DFT results

| Crystal | Symmetry | Theory | Result |
|---|---|---|---|
| ZrIBr | Pnnm | r2SCAN | volume of the conventional unit cell 354.4 Å³; number of formula units Z 4; volume per atom 29.53 Å³ |
| monoclinic germanium phosphide | C2/m | PBE+D3(BJ) | cell volume V (24 atoms) 474.4 Å³ |
| orthorhombic W2Au10Zn3Pd | Amm2 | r2SCAN | unit cell volume (Z = 2) 527.8 Å³ |
| tetragonal Ti2Ru | P4/mmm | PET-OMAD-S (machine-learned potential) | conventional cell volume (Z = 2) 89.25 Å³ |
| hexagonal TmLuF6 | P-6 | r2SCAN | cell volume V 100.9 Å³; number of atoms in the cell 8 |
| cubic HfRe | Fd-3m | r2SCAN | volume of the conventional unit cell (Z = 8) 273.3 Å³ |
| monoclinic Ag5MnSe5 | C2/m | r2SCAN | unit-cell volume 474.5 Å³; number of atoms in the cell 22 |
| ZrAgAl | P-6m2 | HSE06 | volume of the unit cell 55.95 Å³; number of atoms in the cell 3 |
| monoclinic SrPdAl2 | P21/m | PET-OMat-S (machine-learned potential) | unit-cell volume (8 atoms) 179.7 Å³ |
| Cd3SnSeTe3 | R3m | r2SCAN | volume of the unit cell (hexagonal axes, 24 atoms) 665.9 Å³ |
| CrTiNbN3 | P3m1 | PBEsol | cell volume V (6 atoms) 56.52 Å³; volume per atom 9.420 Å³ |
| trigonal SrCdO2 | P3121 | r2SCAN | unit-cell volume (Z = 3) 214.8 Å³; volume per atom 17.90 Å³ |